Crystal & Space group & Case & Functional & Remark & Result \\
\hline
Rb₃ReO₅ & P2/c & - & r2SCAN0 & - & magnetic moment 0.00 Bohr magnetons per atom \\
anti-Ruddlesden–Popper Ca₄Bi₂O & - & - & HSE06 & - & calculated electronic band gap 1.48 eV \\
Ba2Sr3CaS6 & C2/m & - & HSE06 & - & high-frequency dielectric constant 4.30; real part of the refractive index 2.07; Δn 0.002; electronic zero-frequency reflectivity R(0) 0.122; electronic polarizability 42.5 Å³ per formula unit \\
Nb2Fe3Ni & P63/mmc & - & r²SCAN & - & principal EFG component Vzz at the Ni site 0.86 ×10²¹ V/m²; η of the EFG at Ni 0.00; magnitude of CQ(Ni) 3.38 MHz; maximum nickel nuclear quadrupole resonance (NQR) frequency 1.69 MHz \\
ordered ZnSnAs₀.₅P₁.₅ & C2 & tin-on-zinc antisite defect (SnZn) & HSE06 & further charges may be stable & (+2/0) thermodynamic transition level above the valence band edge 1.29 eV; (+2/0) thermodynamic transition level below the conduction band edge 0.11 eV \\
C₂H₅NaO₆P₂Zn & P2₁/c & chlorine substitutional on oxygen (ClO), Wyckoff position 4e at (0.38, 0.54, 0.08) & r2SCAN+rVV10 with HSE06 band edges & - & zero-phonon line for hole capture in charge state -1 3.63 eV; lattice relaxation energy for hole capture by the -1 charge state 1.44 eV; mean energy of the phonons coupled to hole capture by a centre of charge -1 72 meV; classical nonradiative hole-trapping barrier (defect charge -1 before capture) 0.83 eV; luminescence peak if a centre of charge -1 captures a hole radiatively 2.19 eV; full width at half maximum of the emission band at 300 K for hole capture at charge -1 0.81 eV \\
Sc₂HfAl₆ & P6/mmm & - & r²SCAN & - & imaginary part of the dielectric constant due to interband transitions at 3 eV 22; imaginary part of the dielectric constant due to interband transitions at 5 eV 10 \\
PdCuAu₂ & P4/mmm & - & r²SCAN & - & Pd 4d projected DOS at the Fermi level (states/eV per Pd atom) 0.29; Cu 3d projected DOS at the Fermi level (states/eV per Cu atom) 0.093; Au 5d projected DOS at the Fermi level (states/eV per Au atom) 0.086 \\
CaZnFe(AsO4)2(O2) & P-1 & - & r2SCAN+U & - & dNN(O–O) 1.31 Å; NN As–O separation 1.64 Å; NN Fe–O separation 1.97 Å; NN Zn–O separation 1.97 Å; NN Ca–O separation 2.27 Å \\
Cu₂Zn₃ & P3̄m1 & - & r²SCAN & - & width of the hyperbolic region 0.00 eV; interband ε2 averaged over 800–2500 nm 16 \\
AmVSiO₅ & P1̄ & - & r2SCAN+U shifted to the HSE06 gap & - & calculated E_onset − Eg 0.02 eV; absorption threshold for vertical transitions at α = 10 μm⁻¹ 2.09 eV; theoretical maximum power conversion efficiency of a 0.5 μm thick solar cell from direct absorption 20.7 % \\
TiNb₃C₄ & Pmm2 & - & HSE06 & - & density of states within about 0.2 eV of the Fermi energy 0.349 states/eV per atom \\
La₂Au₄Ga₃Sn & P4̄m2 & - & r²SCAN & - & imaginary part of the dielectric constant due to interband transitions at 3 eV 11; imaginary part of the dielectric constant due to interband transitions at 5 eV 7.5 \\
(010) Y₃Zn₂Si₄ surface & C2/m & 8.1 Å thin film & optB88-vdW & - & density of states within about 0.2 eV of the Fermi energy 0.450 states/eV per atom \\
Na₃Cr₃SiS₈ & R3̄m & - & r²SCAN & - & ⟨V_Bader⟩(Na) 9.2 Å^3; ⟨V_Bader⟩(Cr) 9.7 Å^3; ⟨V_Bader⟩(Si) 5.9 Å^3; ⟨V_Bader⟩(S) 27.0 Å^3 \\
Sr₂BiGaO₆ & I4/m & p-type conduction & r2SCAN with spin–orbit coupling & The undoped crystal's own electrons and holes change the coefficient by 10 μV/K or more up to 10¹⁹ per cm³ at 900 K, and the second set's often at heavier doping and lower temperature too. Those values hang on the gap, and on giving electrons and holes the same relaxation time. r2SCAN usually makes a gap too narrow. HSE06 gives these bands a gap of 1.80 eV & thermoelectric power (TEP) at 600 K with doping of 1e+18 per cubic centimetre 811 uV/K; thermoelectric power (TEP) at 600 K with doping of 1e+19 per cubic centimetre 614 uV/K; thermoelectric power (TEP) at 600 K with doping of 1e+20 per cubic centimetre 415 uV/K; thermoelectric power (TEP) at 600 K with doping of 1e+21 per cubic centimetre 218 uV/K \\